DFT results

Formula, Symmetry, System, Theory, Remark, Result, experiment
LaFeSi, "P4/nmm, no. 129", (100) plane strained biaxially by -1.5%, DFT-r2SCAN, -, unit-cell edge length c 7.128 Å; volumetric mass density 6.280 g/cm³; ⟨d_NN⟩ 2.518 Å; minimum first-shell coordination distance d_min of Si 2.293 Å; maximum first-shell bond length around silicon 2.318 Å; strain perpendicular to the (100) plane 0.771 %, "unstrained LaFeSi (PbFCl type, P4/nmm): a = 4.062, c = 7.179 Å"
Sr2Mg3O5, Immm, -, DFT-PBEsol, doubtful, unit-cell edge length c 18.58 Å, -